Compound	Symmetry	System	Theory	Remark	Resistivity from phonons at 300 K (in the basal plane) [μΩ cm]	Resistivity from phonons at 300 K (along c) [μΩ cm]	Electron-phonon coupling constant λ	Electrons' mean free path at 300 K [nm]	observed
hexagonal ScTi₂B₆	P6/mmm	with the lattice vectors of ScV₂B₆	GGA-PBEsol	-	4.434	5.778	0.177	27.74	-
TiV2Ga4	I4/mmm	-	GGA-PBEsol	doubtful	37.98	34.73	0.109	11.76	-
HfVCN	P-6m2	-	GGA-PBEsol	doubtful	37.62	39.03	0.152	13.46	-
tetragonal MgPd₅Se	P4/mmm	with the lattice vectors of MgPd₅Te	GGA-PBEsol	-	32.50	19.34	0.211	11.07	-
Zr2Ru3In	P4/mmm	-	r2SCAN meta-GGA	-	9.007	9.419	0.211	18.86	-
hexagonal MgZrAu₂	P6₃/mmc	-	r2SCAN meta-GGA	-	73.09	68.50	0.337	5.959	-
trigonal Ca₂CuZn₆	P3̄m1	-	r2SCAN meta-GGA	-	25.94	29.51	0.738	4.964	-
tetragonal LaScP₂	P4/mmm	-	GGA-PBEsol	doubtful	111.5	72.41	0.271	9.587	-
VMoN	P31m	-	GGA-PBEsol	-	53.20	42.06	0.730	2.237	-
tetragonal Hf₂Te	I4/mmm	-	r2SCAN meta-GGA	-	31.98	25.89	0.581	4.387	-
hexagonal SrCd₂Al₃	P6/mmm	-	r2SCAN meta-GGA	-	18.29	14.92	0.632	7.556	-
hexagonal Au₃Pd	P6₃/mmc	with the lattice vectors of Au₃Cu	r2SCAN meta-GGA	-	2.413	2.881	0.114	41.88	-
YScCTe	P63mc	on the lattice of YScCSe	GGA-PBEsol	-	23.51	70.29	0.222	10.65	-
rhombohedral Ti₂GeC	R3̄m	-	GGA-PBEsol	-	22.51	37.19	0.443	5.165	Ti2GeC (211 MAX phase, P63/mmc): resistivity = 30 μΩ cm (300 K); Ti2GeC (phase not stated): resistivity = 30 μΩ cm (298 K, bulk sample, RRR 3.2)
tetragonal MgRhZn	I4mm	-	r2SCAN meta-GGA	-	12.04	7.495	0.234	14.75	-
tetragonal Y₂Ni₃P₄	P4̄m2	-	r2SCAN meta-GGA	-	28.05	44.60	0.322	7.039	-